DFT results

| Compound | Method | Remark | Result |
|---|---|---|---|
| amorphous Al68Mg23Si9 oxide | r2SCAN meta-GGA | a learned potential made the glass | static k value 8.161 |
| amorphous 76.5ZrO2-23.5La2O3 (mol%) | r2SCAN meta-GGA | a learned potential made the glass | static k value 23.138 |
| amorphous 51.2SiO2-14.4B2O3-23.8CaO-10.6Al2O3 (mol%) | r2SCAN meta-GGA | a learned potential made the glass | static k value 5.683 |
| amorphous As10Se90 | r2SCAN meta-GGA | a learned potential made the glass | static k value 8.779 |
| amorphous 40.8B2O3-40TiO2-19.2Al2O3 (mol%) | r2SCAN meta-GGA | a learned potential made the glass | static k value 7.771 |
| amorphous Ge7Se86S7 | r2SCAN meta-GGA | a learned potential made the glass | static k value 8.184 |
| amorphous Ge17Se55Te28 | r2SCAN+rVV10 | a learned potential made the glass | ε_static 15.2 |
| amorphous Si0.52Y0.23Al0.18Ba0.07O0.992N0.489 | r2SCAN meta-GGA | a learned potential made the glass | static k value 10.571 |